{"formula": "TlYbF3", "sg": "Pm-3m, #221", "xc": "DSH", "onset energy of strong light absorption (abs. coeff. 10/μm) [eV]": 7.396, "reflectance at 589 nm [%]": 5.774, "real part of the complex refractive index at 589 nm": 1.633, "extinction coefficient at 589 nm": 0.000, "real part of the complex refractive index at 193 nm": 1.878, "extinction coefficient at 193 nm": 0.000}
{"formula": "Ag2AsOF5", "sg": "Imm2, #44", "xc": "MS-PBEl", "onset energy of strong light absorption (abs. coeff. 10/μm) [eV]": 5.303, "reflectance at 589 nm [%]": 5.492, "real part of the complex refractive index at 589 nm": 1.610, "extinction coefficient at 589 nm": 0.042, "real part of the complex refractive index at 193 nm": 1.737, "extinction coefficient at 193 nm": 0.337}
{"formula": "Ba2In2O5", "sg": "P21/c, #14", "xc": "DFT-HSE06", "onset energy of strong light absorption (abs. coeff. 10/μm) [eV]": 4.154, "reflectance at 589 nm [%]": 7.967, "real part of the complex refractive index at 589 nm": 1.786, "extinction coefficient at 589 nm": 0.000, "real part of the complex refractive index at 193 nm": 1.944, "extinction coefficient at 193 nm": 0.313}
{"formula": "tetragonal AgGaS2", "case": "+3.6% equibiaxial strain in (100)", "xc": "SCAN", "onset energy of strong light absorption (abs. coeff. 10/μm) [eV]": 2.733, "reflectance at 589 nm [%]": 22.90, "real part of the complex refractive index at 589 nm": 2.824, "extinction coefficient at 589 nm": 0.171, "real part of the complex refractive index at 193 nm": 2.464, "extinction coefficient at 193 nm": 1.554, "observed": "unstrained AgGaS2 (chalcopyrite, I-42d): refractive index 2.32"}